r2SCAN+U run on NiV2O6 in C2/m, at 600 K finished: phonon thermal conductivity (κph) = 3.1 W/mK, phonon thermal conductivity of the isotopically pure crystal = 3.1 W/mK, κph with boundary scattering for 100 nm grains = 2.8 W/mK, thermal diffusivity due to phonons = 0.92 mm²/s, volumetric specific heat at constant volume = 3.39 MJ/(m³ K), anharmonic phonon line width in % of frequency (heat-capacity-weighted average) = 7.2